Calculated properties

2H-barium manganese trioxide (P6₃/mmc) / PBE (remark: not the ground state) / magnetic moment: 3.0 μB/formula unit
Ga3 Ti5 V1 (P6₃/mcm) / r2SCAN / total magnetic moment per formula unit: 1.51 μB
RaCu(AsO4)F (P212121) / r²SCAN+U (remark: the magnetic order is undecided) / magnetic moment: 1.00 μB per formula unit
B2 Ba2 F14 Si1 (P-1) / r2SCAN / net magnetic moment: 0.00 μB/formula unit
Co1 Ir1 Ti2 (R-3m) / HSE12s / net magnetic moment: 0.00 μB/formula unit
Al2 Ba1 Li2 N2 O2 (P4/m) / r2SCAN / total spin moment: 0.00 μB/formula unit
Ba1 Fe1 O5 Sr2 (Immm) / r2SCAN / total magnetization: 4.00 μB per formula unit
B2 C2 Ca1 (I4/mcm) / HSE06+D3 / magnetic moment per formula unit: 0.00 μB
Mn4O7 (R-3) / r²SCAN+U / total magnetization: 0.00 μB per formula unit
B1 Ba1 F3 O1 (P2₁/c) / r2SCAN / magnetic moment per formula unit: 0.00 μB
Hf1 La2 O4 (Pmm2) / r2SCAN / total spin moment per formula unit: 0.50 μB
Au1 Ba1 (Cmcm) / r2SCAN / total spin moment: 0.00 μB per formula unit
SrCuScSe3 (Cmcm) / HSE06 / total magnetic moment per formula unit: 0.00 Bohr magnetons
Ag1 In1 Mg2 Te4 (I-42m) / r2SCAN / total magnetic moment per formula unit: 0.00 μB
Fe1 Ir1 Mn1 Ni5 (Pmm2) / BLYP (remark: another spin order may be lower) / total spin moment: 8.37 μB/formula unit
lithium calcium aluminium fluoride (LiCaAlF₆) (P31c) / HSE06 / net magnetic moment: 0.00 μB/formula unit
lithium trisilicate (Li₂Si₃O₇) (Cmc2₁) / r²SCAN+rVV10 / net magnetic moment: 0.00 μB/formula unit
Cd1 La1 N1 O1 (R-3m) / r2SCAN / total magnetic moment: 0.00 μB/formula unit
Co1 Ir1 La1 Sn2 (P4/nmm) / r2SCAN / total spin moment: 0.00 μB/formula unit
Co2 In1 Ti1 (P4/mmm) / r2SCAN / magnetic moment: 0.00 μB/formula unit
RuZn3 (I4/mmm) / r2SCAN / net moment per formula unit: 0.46 μB
Hf1 S3 Sn1 (Pnma) / HSE06+D3 / total magnetic moment: 0.00 μB per formula unit
Fe₃F₈·2H₂O (P-1) / r²SCAN+U / total magnetic moment per formula unit: 4.00 Bohr magnetons
F2 Li1 Na1 (I4₁/amd) / r2SCAN / magnetic moment: 0.00 μB per formula unit
N10 Nb7 Si2 (P6₃/mmc) / r2SCAN (remark: the magnetic order is undecided) / magnetic moment: 0.61 μB/formula unit
Cl2 H4 Mn1 O2 (C2/m) / PBE+U (remark: other calculations of this phase find no net moment) / net magnetic moment: 5.00 μB per formula unit
Fe5B2Ga (I4/mcm) / PBEsol / total spin moment: 8.99 μB/formula unit
VAg8 (I4/mmm) / LDA (remark: another spin order may be lower) / total spin moment: 3.35 μB per formula unit
Al1 Br6 Cs2 Li1 (Fm-3m) / r²SCAN+rVV10 / magnetic moment: 0.00 μB/formula unit
Al1 Fe3 Te2 (P6₃/mmc) / PBEsol (remark: the magnetic order is undecided) / net moment: 5.6 μB/formula unit
B1 Ga1 Li2 O4 (I-4) / r2SCAN / magnetic moment per formula unit: 0.00 μB
defect chalcopyrite magnesium gallium selenide / HSEsol / total magnetic moment per formula unit: 0.00 μB